First-principles data

optB88-vdW gives TiAg (I4₁/amd, tetragonal) (remark: another spin order may be lower) a total magnetic moment per formula unit of 1.47 μB.

r²SCAN gives Ag₂ZnSnS₄ (silver zinc tin sulfide) (I-4, tetragonal) a total spin moment of 0.00 μB per formula unit.

r²SCAN gives Ir₂Rh₃O₇ (P3, trigonal) (remark: the magnetic order is undecided) a net moment per formula unit of 1.49 μB.

r²SCAN+rVV10 gives In₄SeS₃ (R3m, rhombohedral) a net magnetic moment of 0.00 μB per formula unit.

PBEsol+SOC predicts that Fe₂W₃MnB₄ (Amm2, orthorhombic) (remark: another spin order may be lower) has a magnetic moment of 4.83 μB/formula unit.

PBE predicts that CaCo2Si2 (I4/mmm) has a total magnetic moment of 0.00 μB/formula unit.

r²SCAN+U gives CdCuO₂ (P2/c, monoclinic) (remark: the magnetic order is undecided) a total spin moment per formula unit of 0.33 μB.

r²SCAN predicts that Mg₂V₂O₇ (magnesium pyrovanadate) (C2/c, monoclinic) has a total spin moment per formula unit of 0.00 μB.

r²SCAN gives M-erbium tantalate (remark: 4f moments left out) a total spin moment per formula unit of 0.00 μB.

r²SCAN gives K2FeS2F (P-3m1) a total spin moment of 0.00 μB/formula unit.

r²SCAN+rVV10 gives CdPbSiS₄ (P2₁2₁2₁, orthorhombic) a net magnetic moment per formula unit of 0.00 μB.

r²SCAN predicts that Mg2MnSnO6 (R3) has a net magnetic moment of 0.00 μB per formula unit.

r²SCAN+rVV10 predicts that monoclinic aluminum niobate (C2/m, monoclinic) has a magnetic moment per formula unit of 0.00 μB.

HSE06 gives U₂N₃ (uranium sesquinitride) (P-3m1, trigonal) a magnetic moment per formula unit of 3.0 μB.

r²SCAN gives Sn₅La₄Ge₂ (P2/m, monoclinic) a total spin moment per formula unit of 0.00 μB.

r²SCAN gives AlCo₄Ge (P-6m2, hexagonal) (remark: another spin order may be lower) a magnetic moment per formula unit of 5.55 μB.